Task: estimate the r²SCAN result for rhombohedral Be₂BN (space group R-3m).
Answer: volume 7.3 Å³/atom

Q: What does r2SCAN+U give for tetragonal CrSnO₄ (chromium tin oxide) (space group I-4m2)?
A: The interband ε2 (0.5 eV) is 7.6, the interband ε2 (0.75 eV) is 13, the interband ε2 (1 eV) is 4.1, the interband ε2 (1.25 eV) is 4.4, the interband ε2 (1.5 eV) is 5.0 and the interband ε2 (2 eV) is 0.91.